Computed values

rhombohedral Sr3Co2O6 (space group R-3c, rhombohedral), (11-23) slab / r2SCAN meta-GGA (remark: may be polar) / surface energy σ: 1.03 J/m²
triclinic C20H14F4N4O2 (space group P-1, triclinic) / r²SCAN+rVV10 / average Bader charge of C: 0.42 e / average Bader charge of H: 0.14 e / average Bader charge of O: -1.24 e / average Bader charge of N: -1.29 e / average Bader charge of F: -0.68 e